Computed values

Task: estimate the r2SCAN meta-GGA result for Ti$_{4}$N [Cmmm, no. 65].
Answer: volume of the unit cell (Z = 2) 145.8 Å³

Task: estimate the DFT-LDA result for CsIBrF [I4/mmm].
Answer: volume of the unit cell (16 atoms) 523.6 Å³

Q: What does DFT-LDA give for chromium silicon telluride [R$\bar{3}$, no. 148]?
A: The volume of the unit cell (hexagonal axes, 30 atoms) is 786.9 Å³ and the volume per atom is 26.23 Å³.

Q: What does r2SCAN+rVV10 give for Tl$_{7}$Bi [I4/mmm, no. 139]?
A: The volume of the unit cell is 473.0 Å³ and the number of formula units Z is 2.

Task: estimate the r2SCAN meta-GGA result for In$_{2}$GaP$_{3}$ [P3m1, no. 156].
Answer: volume of the unit cell 143.6 Å³ and number of atoms in the cell 6

Q: What does r2SCAN+rVV10 give for RbSbTe$_{2}$ [Fd$\bar{3}$m, no. 227]?
A: The volume of the unit cell (Z = 16) is 2353 Å³ and the volume per atom is 36.76 Å³.

Task: estimate the HSE06 hybrid DFT result for HfRh2Cu [P4/mmm].
Answer: volume of the unit cell (4 atoms) 58.37 Å³

Q: What does r2SCAN meta-GGA give for Zn$_{3}$Sn$_{5}$ [Pmmm, no. 47]?
A: The volume of the unit cell (8 atoms) is 184.7 Å³.

Task: estimate the r2SCAN+rVV10 result for CH$_{3}$N$_{3}$O$_{2}$S [P$\bar{1}$, no. 2].
Answer: volume of the unit cell 218.9 Å³, number of atoms in the cell 20 and volume per atom 10.94 Å³

Q: What does GGA-PBEsol give for SrPbO$_{2}$ [P$\bar{3}$m1, no. 164]?
A: The volume of the unit cell is 134.9 Å³ and the number of formula units Z is 2.

Q: What does GGA-PBEsol give for PtNi$_{2}$Ga [I$\bar{4}$m2, no. 119]?
A: The volume of the unit cell is 98.67 Å³ and the number of atoms in the cell is 8.

Task: estimate the GGA-PBEsol result for K2Sn2TeSe5 [P1] (remark: doubtful: it relaxed to a cell whose proportions differ from the given one's by over 8%).
Answer: volume of the unit cell (10 atoms) 326.0 Å³